1. PuMoB4 (010) (Pbam), terminated by 2 B, with Pu beneath: r²SCAN outer atoms move out from slab middle (B) -0.17 Å
2. Ga7AlO12 (P-1), (001) surface, ending in O over 2 Ga, O and 2 O: r²SCAN outer atoms move out from slab middle (O) 0.01 Å
3. delafossite AgAlO2 (01-12) (R-3m), O-terminated, with AgAl beneath: r²SCAN outer atoms move out from slab middle (O) -0.07 Å
4. SrSc2O4 (130) (Cmcm), SrO-terminated, with 2 O beneath: r²SCAN outer atoms move out from slab middle (O) 0.09 Å, outer atoms move out from slab middle (Sr) 0.03 Å